Simulation summary

Compound & Space group & Method & Remark & Result \\
\hline
melt-quenched amorphous In0.9W0.1O1.65 & - & r2SCAN+rVV10 & a learned potential made the glass & density 6.99 g/cm³ \\
Ca2MgBiSb & Cmc21 & r2SCAN + spin-orbit coupling & The undoped crystal's own electrons and holes change the coefficient by 10 μV/K or more up to 10¹⁹ per cm³ at 600 K and up to 10¹⁹ at 900 K, and the second set's often at heavier doping and lower temperature too. Those values hang on the gap, and on giving electrons and holes the same relaxation time. r2SCAN usually makes a gap too narrow. HSE06 gives these bands a gap of 0.35 eV & undoped Seebeck coefficient with scattering by density of states (300 K) 273 μV/K; undoped Seebeck coefficient with scattering by density of states (600 K) 112 μV/K; undoped Seebeck coefficient with scattering by density of states (900 K) 51 μV/K \\